{"formula": "ScAl₂Mo₃O₉", "sg": "P3̄", "xc": "r²SCAN+U", "magnetic moment per formula unit [μB]": 0.00}
{"formula": "Co2FeSi", "sg": "Fm-3m", "xc": "DFT-PBEsol", "magnetic moment per formula unit [μB]": 5.29}
{"formula": "CaCu₃Fe₂Sb₂O₁₂", "sg": "Pn3̄", "xc": "r²SCAN+U+rVV10", "magnetic moment per formula unit [μB]": 7.0}
{"formula": "VPtSe₃Te", "sg": "Pm", "xc": "r²SCAN+D3(BJ)", "remark": "another spin order may be lower", "magnetic moment per formula unit [μB]": 0.99}